Simulation summary

Crystal & Space group & Method & Result \\
\hline
tetragonal ZrTiCu$_4$ & P4/mmm & r2SCAN & convex hull distance ΔE$_{hull}$ 63 meV per atom; cohesive energy 4.43 eV/atom; N(E$_F$) 0.37 per eV per atom; bare electronic specific heat coefficient γ 5.22 mJ/(mol K²); ρ$_{calc}$ 7.66 g/cm3 \\
tetragonal VZn$_2$In & P4/mmm & r2SCAN & convex hull distance ΔE$_{hull}$ 80 meV per atom; cohesive energy 2.53 eV/atom; N(E$_F$) 0.33 per eV per atom; bare electronic specific heat coefficient γ 3.16 mJ/(mol K²); ρ$_{calc}$ 7.71 g/cm3 \\
orthorhombic Eu$_3$OsO$_7$ & Cmcm & r2SCAN & convex hull distance ΔE$_{hull}$ 0.0 meV per atom; cohesive energy 5.74 eV/atom; N(E$_F$) 0.67 per eV per atom; bare electronic specific heat coefficient γ 17.4 mJ/(mol K²); ρ$_{calc}$ 8.51 g/cm3; E$_{form}$ (SOC) -2.616 eV/atom \\
monoclinic Na$_3$Ce$_2$ThTe$_6$ & C2/m & r2SCAN+rVV10 & convex hull distance ΔE$_{hull}$ 15 meV per atom; cohesive energy 4.27 eV/atom; N(E$_F$) 0.72 per eV per atom; bare electronic specific heat coefficient γ 20.3 mJ/(mol K²); ρ$_{calc}$ 5.63 g/cm3; E$_{form}$ (SOC) -1.479 eV/atom \\
SrRhP & P213 & r2SCAN & convex hull distance ΔE$_{hull}$ 0.0 meV per atom; cohesive energy 4.70 eV/atom; N(E$_F$) 0.22 per eV per atom; bare electronic specific heat coefficient γ 1.56 mJ/(mol K²); ρ$_{calc}$ 5.79 g/cm3 \\
orthorhombic FeAl$_2$TeO$_8$ & Cmmm & r2SCAN+U & C$_V$ at 50 K 8 J/(mol K); C$_V$ at 100 K 47 J/(mol K); C$_V$ at 200 K 138 J/(mol K); C$_V$ at 298 K 198 J/(mol K); C$_V$ at 600 K 266 J/(mol K); C$_V$ at 1000 K 287 J/(mol K) \\
cubic ZrRuCo$_4$ & F$\bar{4}$3m & PBEsol+DMFT & linear specific heat coefficient γ 71.94 mJ/(mol K²) \\
monoclinic TlVO$_2$(SO$_4$)·3H$_2$O & P2$_1$ & r2SCAN & C$_V$ at 50 K 61 J/(mol K); C$_V$ at 100 K 122 J/(mol K); C$_V$ at 200 K 203 J/(mol K); C$_V$ at 298 K 256 J/(mol K); C$_V$ at 600 K 338 J/(mol K); C$_V$ at 1000 K 380 J/(mol K) \\
monoclinic Ba$_4$IrSe & C2/m & r2SCAN+rVV10 & convex hull distance ΔE$_{hull}$ 90 meV per atom; cohesive energy 4.04 eV/atom; N(E$_F$) 0.51 per eV per atom; bare electronic specific heat coefficient γ 7.14 mJ/(mol K²); ρ$_{calc}$ 4.86 g/cm3; E$_{form}$ (SOC) -0.820 eV/atom \\
orthorhombic K$_5$ScO$_4$ & Pmmn & r2SCAN & vib. entropy (50 K) 30 J/(mol K); vib. entropy (100 K) 96 J/(mol K); vib. entropy (200 K) 211 J/(mol K); vib. entropy (298 K) 295 J/(mol K); vib. entropy (600 K) 458 J/(mol K); vib. entropy (1000 K) 583 J/(mol K) \\
monoclinic Mg$_2$ZnAl$_2$ & C2/c & r2SCAN & convex hull distance ΔE$_{hull}$ 90 meV per atom; cohesive energy 2.39 eV/atom; N(E$_F$) 0.31 per eV per atom; bare electronic specific heat coefficient γ 3.60 mJ/(mol K²); ρ$_{calc}$ 2.89 g/cm3 \\
MgFeSb & P4/nmm & r2SCAN & convex hull distance ΔE$_{hull}$ 122 meV per atom; cohesive energy 3.14 eV/atom; N(E$_F$) 0.10 per eV per atom; bare electronic specific heat coefficient γ 0.69 mJ/(mol K²); ρ$_{calc}$ 5.76 g/cm3; E$_{form}$ (SOC) -0.164 eV/atom \\